First-principles data

With optPBE-vdW, we obtain for MoTlOCl4 in C2 (remark: another spin order may be lower) a magnetic moment of 1.00 μB/formula unit.

With r2SCAN+rVV10, we obtain for CaMnO8Se2 in C2/m, #12 (remark: another spin order may be lower) a total magnetic moment per formula unit of 5.00 Bohr magnetons.

With HSEsol, we obtain for C2N2NiSSe in Cm, #8 (remark: another spin order may be lower) a net magnetic moment of 2.00 μB per formula unit.

Calculations on Li3V3NbO8 (lithium vanadium niobium oxide) in R-3m, #166 with PBE (remark: not the ground state) yield a total spin moment per formula unit of 6.67 μB.